DFT results

r²SCAN+rVV10 gives LiBF4 (I-4) a cell volume V of 158.8 Å³, a number of atoms in the cell of 12 and a volume per atom of 13.23 Å³.

HSE06 predicts that CaTaNO2 (I4/mcm) has a conventional cell volume (20 atoms) of 242.3 Å³.

PBEsol gives HfO2 (P42/nmc) a conventional cell volume (Z = 2) of 64.74 Å³.

HSE06+D3(BJ) gives Ga2SnSi3O11 (P1) a unit-cell volume (17 atoms) of 229.1 Å³.

r²SCAN gives TiTa2Ge6 (C222) a volume of the unit cell (18 atoms) of 286.3 Å³.

r²SCAN predicts that ordered AuIn0.5Al0.5Te2 (I-4) has a unit cell volume (16 atoms) of 506.2 Å³.

r²SCAN predicts that Sc4InN5 (R-3m) has a unit cell volume (hexagonal axes) of 348.8 Å³ and a number of atoms in the cell of 30.

HISS gives NbMo4 (R-3m) a unit cell volume (hexagonal axes) of 235.9 Å³ and a number of atoms in the cell of 15.

PBE predicts that Sr2OTe (R-3m) has a conventional cell volume (hexagonal axes) of 318.5 Å³ and a number of atoms in the cell of 12.

PBEsol predicts that ZrFe6Ge4Si2 (P6/mmm) (remark: doubtful) has a volume of the unit cell (Z = 1) of 165.9 Å³.

r²SCAN+rVV10 gives BaZnTh2N4 (P-3m1) a conventional cell volume (Z = 1) of 151.2 Å³ and a volume per atom of 18.90 Å³.

MACE-MPA-0 (machine-learned potential) gives Pb3Hg2Te5 (C2/m) a cell volume of 664.3 Å³, a number of atoms in the cell of 20 and a volume per atom of 33.21 Å³.

r²SCAN gives Y7AsS5 (Cmcm) a conventional cell volume (52 atoms) of 1161 Å³.

r²SCAN gives NiAgCu2 (P4mm) a volume of the conventional unit cell of 50.44 Å³ and a number of atoms in the cell of 4.

PBE+D3(BJ) predicts that alpha-SnO has a conventional cell volume (4 atoms) of 69.90 Å³.

r²SCAN predicts that MgZr2N3 (Immm) has a unit cell volume (Z = 2) of 139.1 Å³.

r²SCAN+rVV10 gives Y4OsTe (Pnma) a volume of the unit cell (24 atoms) of 634.1 Å³ and a volume per atom of 26.42 Å³.

r²SCAN gives W2Ru3Al3 (Amm2) a unit-cell volume of 229.7 Å³, a number of atoms in the cell of 16 and a volume per atom of 14.36 Å³.

GFN1-xTB (tight binding) predicts that ordered In0.5Ga1.5O3 (Cm) has a cell volume V of 251.0 Å³ and a number of atoms in the cell of 20.

optB88-vdW predicts that Si3C2Ge (Imm2) has a unit-cell volume of 164.6 Å³, a number of formula units Z of 2 and a volume per atom of 13.72 Å³.

r²SCAN gives CaMgZnAs2 (P-3m1) a cell volume (10 atoms) of 219.7 Å³.

LDA predicts that KScSe2 (R3m) has a volume of the unit cell (hexagonal axes, 12 atoms) of 293.8 Å³.

r²SCAN gives double perovskite Sr2YNbO6 a unit cell volume (Z = 2) of 281.8 Å³ and a volume per atom of 14.09 Å³.

PBEsol gives base-centered orthorhombic (BCO) NiTi a unit cell volume (Z = 4) of 106.2 Å³.